Computed values

Q: What does r²SCAN give for La2NiRuO6 [P21/c]?
A: The E_f is -2.50 eV atom⁻¹.

Task: estimate the PW91 result for β-copper iodide [P63mc, #186].
Answer: E_f -0.29 eV atom⁻¹
As measured, CuI (zincblende, F-43m) has a formation enthalpy of -68 kJ/mol.